Calculations on NiPd<sub>2</sub>Fe in P4/mmm with PET-OMat-S (machine-learned potential) yield a conventional cell volume (4 atoms) of 53.99 Å³.

Calculations on orthorhombic barium diiodide in Pnma with DFT-PBEsol yield a conventional cell volume (Z = 4) of 485.7 Å³.

With DFT (r2SCAN), we obtain for CoCuZnAl in Cmm2 a conventional cell volume (Z = 2) of 96.77 Å³.

Calculations on ordered Cd<sub>0.75</sub>Mg<sub>0.25</sub>S<sub>0.5</sub>Se<sub>0.5</sub> in C2/m with vdW-DF2 yield a conventional cell volume (16 atoms) of 376.3 Å³.